Calculated properties

## Cu₂NiCl₆ in C2/m, #12
r2SCAN+U results
gain of a spin spiral over the lowest collinear order: 2.5 meV per magnetic atom
twist of the spin spiral: 188 ° per nm
period of the spin spiral: 19 Å
angle from collinear of the spiral's nearest spins that turn: 63 °